DFT results

When Ba2Rh3AgBi4 (space group P-4m2) is calculated with r2SCAN+rVV10, the absorption of a small sphere in water (400 to 700 nm) is 24 μm²/μm³ and the absorption of a small sphere in water (700 to 1350 nm) is 7.9 μm²/μm³.
When IrCu2 (space group C2/m) is calculated with r2SCAN, the absorption of a small sphere in water (400 to 700 nm) is 12 μm²/μm³ and the absorption of a small sphere in water (700 to 1350 nm) is 3.6 μm²/μm³.
We ran r2SCAN on BaRh₅As₃ (space group Cmcm, orthorhombic) and found that its absorption of a small sphere in water (400 to 700 nm) is 15 μm²/μm³ and its absorption of a small sphere in water (700 to 1350 nm) is 4.3 μm²/μm³.
We ran r2SCAN on CuIn₂S₄ (space group Fd3̄m, cubic) and found that its absorption of a small sphere in water (400 to 700 nm) is 3.2 μm²/μm³ and its absorption of a small sphere in water (700 to 1350 nm) is 20 μm²/μm³.
When Ni₃Cu (space group R3̄m, rhombohedral) is calculated with r2SCAN, the absorption of a small sphere in water (400 to 700 nm) is 15 μm²/μm³ and the absorption of a small sphere in water (700 to 1350 nm) is 3.9 μm²/μm³.
We ran r2SCAN on RhPtZn₄Ge₂ (space group P6̄m2, hexagonal) and found that its absorption of a small sphere in water (400 to 700 nm) is 12 μm²/μm³ and its absorption of a small sphere in water (700 to 1350 nm) is 4.2 μm²/μm³.
When Sc₂RhPd (space group Fm3̄m, cubic) is calculated with r2SCAN, the absorption of a small sphere in water (400 to 700 nm) is 25 μm²/μm³ and the absorption of a small sphere in water (700 to 1350 nm) is 7.3 μm²/μm³.
When ScMg₂Pt (space group F4̄3m, cubic) is calculated with r2SCAN, the absorption of a small sphere in water (400 to 700 nm) is 17 μm²/μm³ and the absorption of a small sphere in water (700 to 1350 nm) is 7.0 μm²/μm³.
When Zr2Zn2Ga (space group P4/mbm) is calculated with r2SCAN, the absorption of a small sphere in water (400 to 700 nm) is 14 μm²/μm³ and the absorption of a small sphere in water (700 to 1350 nm) is 4.3 μm²/μm³.
When Ca₃IrGa₃ (space group C2/m, monoclinic) is calculated with r2SCAN, the absorption of a small sphere in water (400 to 700 nm) is 24 μm²/μm³ and the absorption of a small sphere in water (700 to 1350 nm) is 7.0 μm²/μm³.
We ran r2SCAN on La₂Sc₂As₂O (space group I4/mmm, tetragonal) and found that its absorption of a small sphere in water (400 to 700 nm) is 19 μm²/μm³ and its absorption of a small sphere in water (700 to 1350 nm) is 9.6 μm²/μm³.
We ran r2SCAN on SrCu10In (space group Pmmm) and found that its absorption of a small sphere in water (400 to 700 nm) is 22 μm²/μm³ and its absorption of a small sphere in water (700 to 1350 nm) is 3.3 μm²/μm³.
When NbTe₂ (niobium ditelluride) (space group R3m, rhombohedral) is calculated with r2SCAN+rVV10, the absorption of a small sphere in water (400 to 700 nm) is 7.2 μm²/μm³ and the absorption of a small sphere in water (700 to 1350 nm) is 3.4 μm²/μm³.
When V₃Mo₂Ru (space group Cmmm, orthorhombic) is calculated with r2SCAN, the absorption of a small sphere in water (400 to 700 nm) is 8.7 μm²/μm³ and the absorption of a small sphere in water (700 to 1350 nm) is 3.6 μm²/μm³.
We ran r2SCAN on RhIrIn₂ (space group Pmmm, orthorhombic) and found that its absorption of a small sphere in water (400 to 700 nm) is 19 μm²/μm³ and its absorption of a small sphere in water (700 to 1350 nm) is 6.5 μm²/μm³.
We ran r2SCAN on LaMoMnSi2 (space group I-4m2) and found that its absorption of a small sphere in water (400 to 700 nm) is 14 μm²/μm³ and its absorption of a small sphere in water (700 to 1350 nm) is 4.6 μm²/μm³.
When Ca₂LaZn₉ (space group R3̄m, rhombohedral) is calculated with r2SCAN, the absorption of a small sphere in water (400 to 700 nm) is 21 μm²/μm³ and the absorption of a small sphere in water (700 to 1350 nm) is 3.4 μm²/μm³.
We ran r2SCAN on Ba₅Zn₄In (space group P4/mmm, tetragonal) and found that its absorption of a small sphere in water (400 to 700 nm) is 37 μm²/μm³ and its absorption of a small sphere in water (700 to 1350 nm) is 7.7 μm²/μm³.
We ran r2SCAN on Ca₂Pd₄ZnGe₃ (space group P4̄m2, tetragonal) and found that its absorption of a small sphere in water (400 to 700 nm) is 34 μm²/μm³ and its absorption of a small sphere in water (700 to 1350 nm) is 4.9 μm²/μm³.
We ran r2SCAN on CaMgAg₆ (space group Pmm2, orthorhombic) and found that its absorption of a small sphere in water (400 to 700 nm) is 33 μm²/μm³ and its absorption of a small sphere in water (700 to 1350 nm) is 1.7 μm²/μm³.
We ran r2SCAN+rVV10 on CaLa₅P₆ (space group C2/m, monoclinic) and found that its absorption of a small sphere in water (400 to 700 nm) is 13 μm²/μm³ and its absorption of a small sphere in water (700 to 1350 nm) is 8.3 μm²/μm³.
We ran r2SCAN on ThRhAl (space group P6̄2m, hexagonal) and found that its absorption of a small sphere in water (400 to 700 nm) is 15 μm²/μm³ and its absorption of a small sphere in water (700 to 1350 nm) is 4.9 μm²/μm³.
We ran r2SCAN on Nb6RuZn (space group Pm-3) and found that its absorption of a small sphere in water (400 to 700 nm) is 9.8 μm²/μm³ and its absorption of a small sphere in water (700 to 1350 nm) is 2.5 μm²/μm³.
We ran r2SCAN on CuZnS₂ (space group R3m, rhombohedral) and found that its absorption of a small sphere in water (400 to 700 nm) is 8.6 μm²/μm³ and its absorption of a small sphere in water (700 to 1350 nm) is 40 μm²/μm³.